Calculated properties

Task: estimate the DFT-r2SCAN result for the zinc beryllium sulfide Zn₄BeS₅ (I4̄m2) (remark: no self-trapped carrier was found).
Answer: hole self-trapping energy 0.00 eV

Task: estimate the DFT-r2SCAN result for Mg2Zn2Ta2O9 (P-3c1).
Answer: hole self-trapping energy 0.42 eV and self-trapped hole level depth 1.24 eV

Q: What does r2SCAN+rVV10 give for SnSO₄ (Pnma)?
A: The hole self-trapping energy is 0.80 eV and the self-trapped hole level depth is 2.47 eV.

Q: What does r2SCAN+rVV10 give for the mercury beryllium telluride Hg₃BeTe₄ (I4̄2m) (remark: no self-trapped carrier was found)?
A: The hole self-trapping energy is 0.00 eV.

Task: estimate the DFT-r2SCAN result for the rubidium vanadium oxide Rb₃VO₄ (Pnma).
Answer: hole self-trapping energy 0.63 eV and self-trapped hole level depth 1.46 eV

Q: What does DFT-r2SCAN give for VBO₄ (I4̄)?
A: The hole self-trapping energy is 0.55 eV and the self-trapped hole level depth is 1.59 eV.